{"compound": "orthorhombic La3LuNi4Sn2", "space_group": "Amm2, No. 38", "method": "DFT-PBEsol", "volume of the unit cell (Z = 2) [Å³]": 413.4, "volume per atom [Å³]": 20.67}
{"compound": "YCoGeH2", "space_group": "P63/mmc", "method": "DFT-r2SCAN", "volume of the unit cell (10 atoms) [Å³]": 115.9}
{"compound": "Sc5Ag4Zn", "space_group": "P4/mmm", "method": "r²SCAN+D3(BJ)-ATM", "volume of the unit cell (Z = 1) [Å³]": 193.9}
{"compound": "rhombohedral Nb4MoS10", "space_group": "R3m, No. 160", "method": "r²SCAN+rVV10", "volume of the unit cell (hexagonal axes) [Å³]": 870.3, "number of atoms in the cell": 45}
{"compound": "monoclinic Al3GaBP5", "space_group": "Cm, No. 8", "method": "PET-OMat-S+D3(BJ) (machine-learned potential)", "volume of the unit cell [Å³]": 364.5, "number of atoms in the cell": 20}
{"compound": "hexagonal CdTi4ON2", "space_group": "P-6m2, No. 187", "method": "DFT-r2SCAN", "volume of the unit cell (8 atoms) [Å³]": 95.28, "volume per atom [Å³]": 11.91}
{"compound": "BiSbOS2", "space_group": "Ima2", "method": "vdW-DF3-opt1", "volume of the unit cell (20 atoms) [Å³]": 419.5, "volume per atom [Å³]": 20.97}
{"compound": "rhombohedral AgCu2Bi4", "space_group": "R-3m, No. 166", "method": "HISS", "volume of the unit cell (hexagonal axes) [Å³]": 515.7, "number of formula units Z": 3, "volume per atom [Å³]": 24.56}
{"compound": "tetragonal SiC", "space_group": "P42/mnm, No. 136", "method": "DFT-PBEsol", "volume of the unit cell [Å³]": 86.39, "number of atoms in the cell": 8, "volume per atom [Å³]": 10.80}
{"compound": "ScZrRu2", "space_group": "Fm-3m", "method": "SG4", "volume of the unit cell [Å³]": 262.2, "number of atoms in the cell": 16, "volume per atom [Å³]": 16.39}
{"compound": "YPdGe", "space_group": "F-43m", "method": "DFT (LDA)", "volume of the unit cell [Å³]": 247.2, "number of formula units Z": 4, "volume per atom [Å³]": 20.60}
{"compound": "cubic AuGaAl", "space_group": "F-43m, No. 216", "method": "DFT-r2SCAN", "volume of the unit cell [Å³]": 219.2, "number of atoms in the cell": 12}
{"compound": "monoclinic PtSe2Br2", "space_group": "C2/m, No. 12", "method": "r²SCAN+rVV10", "volume of the unit cell (Z = 2) [Å³]": 246.9}
{"compound": "tetragonal CsPbSn", "space_group": "P4/nmm, No. 129", "method": "DFT-r2SCAN", "volume of the unit cell [Å³]": 254.0, "number of atoms in the cell": 6}
{"compound": "tetragonal Li2CdSnTe4", "space_group": "I-42m, No. 121", "method": "DFT-PBEsol", "volume of the unit cell (Z = 2) [Å³]": 510.3, "volume per atom [Å³]": 31.89}
{"compound": "rhombohedral InSe", "method": "r²SCAN+D3(BJ)", "volume of the unit cell (hexagonal axes) [Å³]": 354.7, "number of formula units Z": 6, "volume per atom [Å³]": 29.56}
{"compound": "triclinic WOF4", "space_group": "P-1, No. 2", "method": "DFT-r2SCAN", "volume of the unit cell [Å³]": 355.4, "number of atoms in the cell": 24, "volume per atom [Å³]": 14.81}
{"compound": "trigonal NiSnTeO6", "space_group": "P-31c, No. 163", "method": "r²SCAN+U", "volume of the unit cell [Å³]": 198.2, "number of atoms in the cell": 18}
{"compound": "trigonal KAu3Se2", "space_group": "P-3m1, No. 164", "method": "DFT-HSE06", "volume of the unit cell [Å³]": 184.0, "number of formula units Z": 1}
{"compound": "monoclinic CuAuBi3", "space_group": "P21/m, No. 11", "method": "DFT-PBEsol", "volume of the unit cell [Å³]": 246.7, "number of atoms in the cell": 10}
{"compound": "rhombohedral In5Ga3As5Sb3", "space_group": "R3m, No. 160", "method": "CHGNet 0.3.0+D3(BJ) (machine-learned potential)", "remark": "doubtful: it relaxed to a cell whose proportions differ from the given one's by over 8%", "volume of the unit cell (hexagonal axes) [Å³]": 1338, "number of formula units Z": 3, "volume per atom [Å³]": 27.88}
{"compound": "RbLuF4", "space_group": "Cmcm", "method": "DFT-r2SCAN", "volume of the unit cell (Z = 4) [Å³]": 480.7, "volume per atom [Å³]": 20.03}
{"compound": "hexagonal Nb3CN2", "space_group": "P-6m2, No. 187", "method": "SevenNet-l3i5 (machine-learned potential)", "volume of the unit cell (Z = 1) [Å³]": 68.14}
{"compound": "rhombohedral LaYI2Cl4", "space_group": "R32, No. 155", "method": "DFT-HSE06", "volume of the unit cell (hexagonal axes, 72 atoms) [Å³]": 3319}
{"compound": "rhombohedral TaNbC2", "space_group": "R3m, No. 160", "method": "HSE12", "volume of the unit cell (hexagonal axes) [Å³]": 134.4, "number of atoms in the cell": 12, "volume per atom [Å³]": 11.20}
{"compound": "tetragonal Cs2SnCl2At2", "space_group": "I4/mmm, No. 139", "method": "r²SCAN+D3(BJ)-ATM", "volume of the unit cell [Å³]": 605.6, "number of formula units Z": 2, "volume per atom [Å³]": 43.26}
{"compound": "tetragonal La2Pd2In", "space_group": "P4/mbm, No. 127", "method": "DFT-r2SCAN", "volume of the unit cell [Å³]": 248.8, "number of atoms in the cell": 10}
{"compound": "orthorhombic TiV3Rh2Pt2", "space_group": "Fmmm, No. 69", "method": "DFT-r2SCAN", "volume of the unit cell (32 atoms) [Å³]": 447.8}
{"compound": "monoclinic La3PtGa3", "space_group": "C2/m, No. 12", "method": "DFT-r2SCAN", "volume of the unit cell [Å³]": 713.2, "number of atoms in the cell": 28, "volume per atom [Å³]": 25.47}
{"compound": "monoclinic SrCaTi2SnO8", "space_group": "Cm, No. 8", "method": "DFT-r2SCAN", "volume of the unit cell [Å³]": 348.7, "number of formula units Z": 2, "volume per atom [Å³]": 13.41}
{"compound": "orthorhombic Cs2AuAs", "space_group": "Cmcm, No. 63", "method": "DFT-HSE06", "volume of the unit cell (Z = 4) [Å³]": 603.9, "volume per atom [Å³]": 37.74}
{"compound": "tetragonal SrAgIrGe2", "space_group": "I-4m2, No. 119", "method": "PET-OMat-S (machine-learned potential)", "volume of the unit cell [Å³]": 206.9, "number of formula units Z": 2}